DFT results

At the r2SCAN+SOC level, Ca2MnO4 (dicalcium manganate) (I4/mmm) (remark: not the ground state) shows a total spin moment of 3.00 μB per formula unit.
At the r2SCAN+U level, orthorhombic perovskite CaCoO3 (Pnma) shows a total spin moment of 0.00 μB per formula unit.
At the r2SCAN+U level, Fe2Pt2O7 (iron platinum oxide) (Fd-3m) shows a total spin moment of 0.00 μB per formula unit.
At the DFT (r2SCAN) level, Rb3CuTiO4 (rubidium copper titanium oxide) (C2/m) shows a total spin moment of 0.00 μB per formula unit.
According to DFT-PBEsol, CrIrCoSn (F-43m) (remark: another spin order may be lower) has a total spin moment of 4.00 μB per formula unit.
According to DFT (r2SCAN), Cu5Mo3O30Sr10W2 (P-1) has a total spin moment of 0.00 μB per formula unit.
According to DFT (r2SCAN), LaPd6B2 (lanthanum palladium boride) (P6/mmm) has a total spin moment of 0.00 μB per formula unit.
According to PW91, ErTlTe2 (erbium thallium telluride) (R-3m) (remark: other calculations of this phase find no net moment) has a total spin moment of 2.71 μB per formula unit.
At the DFT (r2SCAN) level, ZnAl2S4 (zinc thioaluminate) (R-3m) shows a total spin moment of 0.00 μB per formula unit.
According to DFT-PBEsol, intermetallic Fe6PtNi (P4/mmm) (remark: another spin order may be lower) has a total spin moment of 17.48 μB per formula unit.
At the hybrid DFT (HSE06) level, HfCrIr6 (P4/mmm) (remark: another spin order may be lower) shows a total spin moment of 1.54 μB per formula unit.
According to DFT-PBE, scheelite-type SrMoO4 (I41/a) has a total spin moment of 0.00 μB per formula unit.
At the DFT (r2SCAN) level, intermetallic Ni3Ga3Al (R3m) shows a total spin moment of 0.00 μB per formula unit.
According to DFT (LDA), intermetallic Mn3Pt3Ni2 (P4mm) (remark: not the ground state) has a total spin moment of 10.19 μB per formula unit.
According to DFT (r2SCAN), Nb2B (I4/m) has a total spin moment of 0.00 μB per formula unit.
According to DFT-PBEsol, Zr5Bi3O (zirconium bismuth oxide) (P63/mcm) has a total spin moment of 0.00 μB per formula unit.